Ba2Na4Sn2SeS5Te2 (Cm, monoclinic) by GGA-PBEsol => average volume per atom 27 Å3/atom